At the r2SCAN+U+rVV10 level, monoclinic ThFeBr6 (space group C2/c, monoclinic) shows a hole effective mass along the a axis of 5.9 mₑ. According to r2SCAN+rVV10, rhombohedral Np3ScCs4S8 (space group R-3m, rhombohedral) has an absolute local spin moment on Np including SOC of 3.48 μB and a spin contribution to the total magnetic moment with SOC of 11.62 μB per formula unit. At the r2SCAN+U level, MnSeO4 (space group Pnma) (at 300 K) shows a median mean free path of heat-carrying phonons of 8.6 nm, a median phonon group velocity (heat-carrying modes) of 2.4 km/s and a κ-weighted median phonon relaxation time of 3.3 ps. At the r²SCAN level, orthorhombic PtCuO3 (space group Cmmm, orthorhombic) shows a net magnetization of 0.0 μB per atom.